Calculated properties

monoclinic AgTe (space group C2/m, monoclinic) by r2SCAN+rVV10 => unit-cell volume (8 atoms) 203.0 Å³, volume per atom 25.37 Å³
InAlSb2 (space group P4/mmm) by BEEF-vdW => volume of the conventional unit cell 106.1 Å³, number of atoms in the cell 4, volume per atom 26.53 Å³
RbAuTe (space group P63/mmc) by r²SCAN => unit-cell volume (6 atoms) 203.2 Å³
tetragonal CrMoNb₆ (space group I4/mmm, tetragonal) by PBEsol => cell volume (16 atoms) 262.5 Å³, volume per atom 16.40 Å³
BaSr3La2O6 (space group C2) by r²SCAN => conventional cell volume (24 atoms) 424.8 Å³, volume per atom 17.70 Å³
monoclinic Ru₂SmCa₂ (space group C2/m, monoclinic) by r²SCAN => volume of the conventional unit cell 524.6 Å³, number of formula units Z 4
Si6CSn4Ge (space group P1) by r²SCAN => volume of the conventional unit cell 269.8 Å³, number of atoms in the cell 12
ZnMoO4 (space group P-1) by revPBE => unit-cell volume 570.2 Å³, number of formula units Z 6, volume per atom 15.84 Å³
tetragonal CdAsO₂F (space group P4/nmm, tetragonal) by r²SCAN => volume of the conventional unit cell (10 atoms) 132.5 Å³
hexagonal Mg₅FeY₃ (space group P-62m, hexagonal) by HISS (remark: not the ground state) => unit cell volume (Z = 1) 230.6 Å³, volume per atom 25.63 Å³
monoclinic AlGaNa₂O₄ (space group C2/m, monoclinic) by rSCAN => volume of the unit cell 156.1 Å³, number of atoms in the cell 16
rhombohedral Bi₂Zn₃Sr₃AsH₃ (space group R3, rhombohedral) by PET-OMAD-S (machine-learned potential) => cell volume V (hexagonal axes) 739.5 Å³, number of formula units Z 3